Simulation summary

According to r2SCAN, orthorhombic CoRuSi [#62] has a N(E_F) of 0.44 per eV per atom.

At the r2SCAN level, Sc5RhZn4 [P4/mmm] shows a N(E_F) of 0.70 per eV per atom.

At the r2SCAN level, Zr8Fe2Ni [C2/m] shows a N(E_F) of 0.91 per eV per atom.

According to r2SCAN, monoclinic Sr3Ag4Si2 [#12] has a N(E_F) of 0.42 per eV per atom.

At the r2SCAN level, orthorhombic Hf3CoB7 [#63] shows a N(E_F) of 0.26 per eV per atom.

According to r2SCAN, tetragonal Ni7GeSb2 [#139] has a N(E_F) of 0.29 per eV per atom.

At the r2SCAN level, tetragonal NbRhGa2 [#123] shows a N(E_F) of 0.39 per eV per atom.

At the r2SCAN level, hexagonal ZrZnIn [#194] shows a N(E_F) of 0.33 per eV per atom.